PdSe2 in C2/c, at 300 K by DFT (r2SCAN) -> ω at 50% κph accumulation 53 1/cm, ω at 90% κph accumulation 106 1/cm
rock-salt SnTe in Fm-3m by r2SCAN+rVV10 -> net magnetization 0.00 μB/atom
tetragonal ZnPdLa2As2O2 in P-4m2 by DFT (r2SCAN) -> calculated bandgap 0.00 eV
Y4InS2 in Cmcm by r2SCAN+rVV10 -> atomic volume 24.9 Å3/atom
monoclinic UY2Cs2S6 in C2/m by r2SCAN+rVV10 -> energy above the convex hull 0.0 meV atom⁻¹, energy of cohesion 5.24 eV atom⁻¹, theoretical density 4.23 g/cm³, DFT+SOC formation energy -2.083 eV atom⁻¹
As2Se3 in P21/c by r2SCAN+rVV10 -> layer height h from lowest to highest nucleus 2.84 angstrom, stacking period per layer in the parent crystal 5.00 angstrom, shortest interlayer contact 3.37 angstrom
tetragonal ZrO2 in P4_2/nmc, Ru-for-Zr substitution (Ru_Zr) by r2SCAN with HSE06 band edges (remark: further charges may be stable) -> (-1/-4) thermodynamic transition level above the valence band edge 4.19 eV, (-1/-4) thermodynamic transition level below the conduction band edge 1.52 eV
orthorhombic Cu10MgLa in Pmmm by DFT (r2SCAN) -> ρ × λ (worst axis) 17.6 ×10⁻¹⁶ Ω m²
orthorhombic Mo3WS6Se2 in Imm2 by r2SCAN+D3(BJ) -> atomic volume 18.6 Å3/atom
orthorhombic HoPS in Pnma, 600 K by DFT (r2SCAN) -> median mean free path of heat carriers 14 nm, median group velocity of heat-carrying phonons 2.4 km/s, median lifetime of the phonons responsible for heat conduction 5.9 ps
Bi2HfF11 in Ibam by DFT (r2SCAN) -> DOS at the Fermi level 0.22 per eV per atom
SrMgZnAl2 in I-4m2 by DFT (r2SCAN) -> ρ0 × λ (∥ c) 11.55 10⁻¹⁶ Ω m²
hexagonal Al3Pd2U in P6/mmm by WC (remark: not the ground state) -> density of electronic states g(E) within roughly 0.2 eV on either side of the Fermi level 1.367 states/eV per atom, spin polarization around the Fermi energy 69.49 %, maximum local spin moment 1.962 Bohr magnetons; vs measured: ordered moment 0.85 μB (hexagonal, for U)
IrRhNi2 in I-4m2, Pt substituting for Ir, 1 in 9 by r2SCAN+rVV10 -> density of electronic states g(E) within roughly 0.4 eV on either side of the Fermi level 1.293 states/eV per atom
orthorhombic In3GdO6 in Ibca by DFT (r2SCAN) -> theoretical density 7.20 g/cm³, E_compound − E_competing phases 45 meV atom⁻¹, energy of cohesion 5.10 eV atom⁻¹
orthorhombic CrNbB4 in Immm by DFT (r2SCAN) -> bare conduction-electron plasma energy Ep 3.19 eV, ħω of the lowest plasmon 22.94 eV, −ε1/ε2 at 633 nm 0.29, solar absorptivity of the opaque material 39 %, visible light transmittance of a 10 nm film 24 %, average interband ε₂ between 800 and 2500 nm 54
corundum-type Mg4Nb2O9(0001) with a CsCl-type YbIn(111) overlayer by r2SCAN+rVV10 (remark: this method failed a lab check: work of separation) -> W_sep 1.95 J/m²
orthorhombic Pt3CoFe2 in Cmmm by DFT (r2SCAN) -> heat of formation -0.28 eV atom⁻¹
tetragonal Fe2LaBa2O7 in I4/mmm by r2SCAN+U -> visible light transmittance of a 10 nm film 84 %, bandwidth of hyperbolic dispersion 0.39 eV, average interband ε₂ between 800 and 2500 nm 3.7
rhombohedral RbYS2(11-20)/cubic Gd2O3(110) interface by r2SCAN+rVV10 with HSE06 band edges (remark: 4f levels left out) -> Ev(RbYS2) - Ev(Gd2O3) 1.07 eV, Ec(RbYS2) - Ec(Gd2O3) -1.11 eV
orthorhombic BaFe3P3O12 in Imma by r2SCAN+U -> depth of the other spin channel's band edge below the valence band maximum 1.02 eV, onset of opposite-spin states above the bottom of the conduction band 2.61 eV
monoclinic UCaK2Se4 in P2/m by r2SCAN+rVV10 -> magnetic moment at the U site 2.00 Bohr magnetons
orthorhombic TiLa2S5 in Pnma by DFT (r2SCAN) -> specific heat cv at 298 K 0.376 J g⁻¹ K⁻¹
triclinic Sn2PuNaCl8 in P-1 by r2SCAN+rVV10 -> splitting between the top valence band and the next same-spin band 0.09 eV, energy offset to the valence-band maximum of the other spin channel 0.95 eV